According to PET-OMAD-S (machine-learned potential), rhombohedral AlTlPAs (R3m, No. 160) has a unit-cell volume (hexagonal axes, 12 atoms) of 298.3 Å³.
At the EAM (force field) level, tetragonal NiCo7Fe8 (P4/mmm, No. 123) shows a volume of the conventional unit cell (16 atoms) of 182.3 Å³.
According to r2SCAN, cubic Laves phase Co2La has a volume of the unit cell (24 atoms) of 394.3 Å³.
At the LDA level, Cs2NaBiF6 (Fm-3m) shows a conventional cell volume of 711.2 Å³ and a number of atoms in the cell of 40.
According to PBE, trigonal AgRhCs4C4 (P-3m1, No. 164) has a volume of the unit cell (10 atoms) of 304.8 Å³.
According to r2SCAN, monoclinic HgAu3Cs6 (P2_1/m, No. 11) has a conventional cell volume (Z = 2) of 1106 Å³.
According to PBEsol, ZrGeW2Si2 (Amm2) has a unit cell volume (Z = 2) of 184.6 Å³ and a volume per atom of 15.39 Å³.
At the rVV10 level, hexagonal Mo2PtNbS8 (P-6m2, No. 187) shows a unit cell volume (12 atoms) of 231.7 Å³ and a volume per atom of 19.31 Å³.
According to PBEsol, tetragonal CuTe (P4_2/mnm, No. 136) has a cell volume V (Z = 4) of 196.1 Å³ and a volume per atom of 24.51 Å³.
According to PBE, orthorhombic GaLaO3 (Pnma, No. 62) has a unit-cell volume of 245.0 Å³ and a number of atoms in the cell of 20.
According to r2SCAN, SrSi6N8 (Imm2) has a volume of the unit cell (Z = 2) of 352.2 Å³ and a volume per atom of 11.74 Å³.
According to r²SCAN+SOC, rhombohedral CuGePAs (R3m, No. 160) has a volume of the unit cell (hexagonal axes, 12 atoms) of 238.7 Å³ and a volume per atom of 19.89 Å³.
According to PBEsol, tetragonal Sn7Ge (I-42m, No. 121) has a unit cell volume of 414.3 Å³ and a number of formula units Z of 2.
At the r2SCAN level, LiPt2Zn (I4/mmm) shows a volume of the unit cell of 218.1 Å³ and a number of atoms in the cell of 16.
According to HSE06+D3, rhombohedral C3H12AlN (R3m, No. 160) has a unit cell volume (hexagonal axes, 51 atoms) of 477.2 Å³.
According to PBEsol, cubic Mg2GeS4 (Fd-3m, No. 227) has a unit cell volume of 1082 Å³ and a number of formula units Z of 8.